{"formula": "Li2NiO3", "sg": "C2/m", "xc": "r2SCAN+U shifted to the HSE06 gap", "refractive index at 589 nm normal to the ab plane": 2.57, "refractive index along the b axis at 589 nm": 2.85, "n_a(589 nm)": 2.87}
{"formula": "Ga3Al8IrO18", "sg": "P2_1/m", "xc": "HSE06 hybrid DFT", "calculated SOC-corrected band gap [eV]": 3.46, "D_calc [g/cm^3]": 5.10, "energy above the lowest-energy combination of other phases [meV/atom]": 34}
{"formula": "CaSiTeO6", "sg": "P312", "case": "free carriers (electrons)", "xc": "r2SCAN with spin–orbit coupling", "Seebeck coefficient α for a doping density of 1e+18/cm³ at 900 K [μV/K]": -572, "Seebeck coefficient α for a doping density of 1e+19/cm³ at 900 K [μV/K]": -375, "Seebeck coefficient α for a doping density of 1e+20/cm³ at 900 K [μV/K]": -189, "Seebeck coefficient α for a doping density of 1e+21/cm³ at 900 K [μV/K]": -59}
{"formula": "Mg4AuZn3", "sg": "R-3m", "xc": "r2SCAN meta-GGA", "calculated band gap E_g [eV]": 0.00}
{"formula": "V3Mn2Ru", "sg": "P4/mmm", "xc": "r2SCAN meta-GGA", "reflectivity at 450 nm [%]": 51, "reflectivity at 550 nm [%]": 53, "reflectivity at 633 nm [%]": 55, "reflectivity at 650 nm [%]": 55}
{"formula": "Hf3NbC4", "sg": "Cmmm", "xc": "r2SCAN meta-GGA", "a-axis length [Å]": 6.505, "lattice parameter b [Å]": 9.182, "unit-cell edge length c [Å]": 3.249}
{"formula": "Fe6CoPtNi4", "sg": "Amm2", "xc": "GGA-PBEsol", "average volume per atom [Å3/atom]": 11.3}
{"formula": "WP3O9 (10-1) surface", "sg": "Cc", "case": "O-terminated, with O, O and W beneath, from the bulk band edges", "xc": "r2SCAN+U", "surface ionization potential [eV]": 7.99}
{"formula": "matlockite-type BaFCl", "sg": "P4/nmm", "xc": "r2SCAN+D4", "wavenumber of the lowest-lying optical phonon at the Brillouin zone centre (negative if imaginary) [cm^-1]": 82.41, "average high-frequency dielectric constant": 2.828, "long-wavelength index of refraction (isotropic average)": 1.682, "extraordinary minus ordinary refractive index": -0.012, "experiment": "refractive index 1.64 (tetragonal, at 589 nm, single index listed)"}
{"formula": "C7H6CuN4", "sg": "Cmcm", "xc": "HSE06 hybrid DFT", "calculated E_g (monolayer) [eV]": 3.92}
{"formula": "La8Sn3Sb3", "sg": "C2", "xc": "r2SCAN+rVV10", "44 component of the elastic stiffness tensor in Voigt notation [GPa]": 24.0, "55 component of the elastic stiffness tensor in Voigt notation [GPa]": 36.1, "66 component of the elastic stiffness tensor in Voigt notation [GPa]": 23.7, "15 component of the elastic stiffness tensor in Voigt notation [GPa]": 1.1, "25 component of the elastic stiffness tensor in Voigt notation [GPa]": 0.8, "35 component of the elastic stiffness tensor in Voigt notation [GPa]": 1.1}
{"formula": "MnCo2Zn", "sg": "R-3m", "xc": "r2SCAN meta-GGA", "remark": "not the ground state; doubtful", "D_calc [g/cm^3]": 8.391, "⟨d_NN⟩ [Å]": 2.473, "a-axis length [Å]": 4.037, "unit-cell edge length c [Å]": 10.02, "average distance from the Co site to its 8 nearest neighbors [Å]": 2.483}